Simulation summary

compound, symmetry, theory, result
SnSe3, P2_1/m, HSE06 + spin-orbit coupling, smallest eigenvalue of the σ/τ tensor at zero doping and 300 K 18 ×10¹⁸ per Ω m s; smallest eigenvalue of the σ/τ tensor at zero doping and 600 K 20 ×10¹⁸ per Ω m s; smallest eigenvalue of the σ/τ tensor at zero doping and 900 K 23 ×10¹⁸ per Ω m s
Ti3Mn2Ir, P4/mmm, r2SCAN meta-GGA, Mn-site Vzz 1.92 ×10²¹ V/m²; electric field gradient asymmetry η at the manganese nucleus 0.00; magnitude of CQ(Mn) 15.3 MHz; highest Mn NQR frequency 4.59 MHz